| Formula | Symmetry | System | Theory | Mean surface excess energy per unit area [J/m²] | Tensile surface stress averaged over both faces and all in-plane directions [N/m] |
|---|---|---|---|---|---|
| DyMn12 | I-4m2 | (101) surface, ending in Mn over DyMn2 and, on the other side, ending in Mn over 2 Mn | r2SCAN | 1.77 | 0.5 |
| TmPt2Si2 | I4/mmm | (101) surface, ending in Pt over Si and, on the other side, ending in Tm over Pt | r2SCAN | 1.42 | 1.2 |